Computed values

Ho1 Zn3 (Pnma) / DFT (r2SCAN) / unit-cell volume: 283.0 Å³ / number of formula units Z: 4